Computed values

M06-2X gives wadsleyite (dimagnesium silicate) [#74] ((001) plane strained biaxially by +1.2%) a calculated band gap Eg of 9.8 eV. Experimentally, unstrained Mg2SiO4 (forsterite, Pnma) has a band gap of 7.8 eV. r²SCAN predicts that ZrCu₂Na₂S₄ [#12] has a lowest optical phonon frequency at Γ (imaginary shown as negative) of 66.46 cm-1. HSE predicts that Sn₂PtCaSi [#107] has an electronic density of states near the Fermi level (within about 0.2 eV) of 0.192 states/eV per atom, a Voigt–Reuss–Hill shear modulus of 31.62 GPa, a VRH Young's modulus of 84.08 GPa, a single-crystal elastic constant C11 of 116.7 GPa, a single-crystal elastic constant C12 of 54.94 GPa and a single-crystal elastic constant C13 of 68.60 GPa. r²SCAN gives SnYb₂Ge₂ [#127] a bulk elastic modulus of 59 GPa. HSE predicts that WNa₃N₃ [#9] has a calculated minimum direct band gap of 2.85 eV, a calculated SOC-corrected band gap of 2.83 eV and a calculated smallest same-k valence-to-conduction gap with SOC of 2.83 eV. r²SCAN gives Ta3TeI7 [P63mc] a non-SOC r2SCAN band gap of 0.72 eV. SevenNet-l3i5 (machine-learned potential) gives CsMgZnBO3Br2 [R3] a ΔEf of -2.1 eV atom⁻¹. r²SCAN+rVV10 predicts that NaBr(100) on CsBr(110) has an interfacial work of separation of 0.286 J/m^2, a shortest interatomic distance across the interface of 3.11 angstrom and an interface dipole of 0.898 eV.